We ran WC on TaMoCo<sub>3</sub>Cu (R3m) (remark: another spin order may be lower) and found that its magnetic moment per formula unit is 3.76 μB.
We ran r2SCAN on NbRuCoIr (F-43m) (remark: another spin order may be lower) and found that its magnetic moment per formula unit is 3.00 μB.